DFT results

Formula  Space group  Method  Phonon entropy at 50 K [J/(mol K)]  Phonon entropy at 100 K [J/(mol K)]  Phonon entropy at 200 K [J/(mol K)]  Phonon entropy at 298 K [J/(mol K)]  Phonon entropy at 600 K [J/(mol K)]  Phonon entropy at 1000 K [J/(mol K)]
SrSn₃Se₄  Pm, No. 6  r2SCAN+rVV10  65.6  158.4  280.8  357.6  495.2  596.8
Zn2GeSiN4  I-42m  r²SCAN  4.8  24.8  73.6  119.2  229.6  324.0
Ag₃SbTe₄  Pmn2₁, No. 31  r2SCAN+rVV10  100.8  198.4  323.2  400.0  537.6  639.2
BiAlS₂  C2/c, No. 15  r²SCAN  20.4  46.4  92.4  126.4  192.0  242.4